DFT (PBEsol) gives UPt₂In [I4/mmm, #139] a heat of formation of -0.49 eV per atom. HISS predicts that ZrTaRh₂ [P4/mmm, #123] has an atomic volume of 16.8 Å³ per atom.